Computed values

r2SCAN+rVV10 predicts that AgSb2 (P21/c) has a principal component of the electric field gradient at the silver site of -5.99 ×10²¹ V/m² and an electric field gradient asymmetry η at the silver nucleus of 0.87.

r²SCAN predicts that Al2GaCu (Cmcm, orthorhombic) has a principal component of the electric field gradient at the copper site of -1.67 ×10²¹ V/m², an electric field gradient asymmetry η at the copper nucleus of 0.74, a modulus of the copper nuclear quadrupole coupling e²Qq/h of 8.88 MHz, a highest zero-field quadrupole resonance frequency of the Cu nuclei of 4.83 MHz, a principal component of the electric field gradient at the gallium site of 4.98 ×10²¹ V/m² and an electric field gradient asymmetry η at the gallium nucleus of 0.55.